Simulation summary

Ca2Mg(NO3)6·12H2O [#148] was studied in r2SCAN+rVV10, where its 2p orbital population per N atom (occupied states) equals 1.8, its centroid of the occupied N 2p PDOS (E_VBM = 0) equals -7.46 eV, its 1s orbital population per H atom (occupied states) equals 0.4, its centroid of the occupied H 1s PDOS (E_VBM = 0) equals -6.69 eV, its 2p orbital population per O atom (occupied states) equals 4.7 and its centroid of the occupied O 2p PDOS (E_VBM = 0) equals -3.13 eV.
Within r2SCAN + SOC, GaAgTeS [#9] (remark: The undoped crystal's own electrons and holes change the coefficient by 10 μV/K or more up to 10¹⁸ per cm³ at 900 K, and the second set's often at heavier doping and lower temperature too. Those values hang on the gap, and on giving electrons and holes the same relaxation time. r2SCAN usually makes a gap too narrow. HSE06 gives these bands a gap of 1.58 eV) is found to have a S_undoped(600 K) with DOS scattering of -883 uV/K and a S_undoped(900 K) with DOS scattering of -594 uV/K.
R-3m RbNdS2(10-14) with a C2/m SrBi2O4(100) overlayer was studied in r2SCAN+rVV10, where its W_sep equals 0.40 J/m2, its minimum interfacial distance equals 2.59 Å and its interface dipole equals -0.19 eV.
WNbSe4 [#6] was studied in vdW-DF, where its density of states within about 0.2 eV of the Fermi energy equals 0.582 states/eV per atom.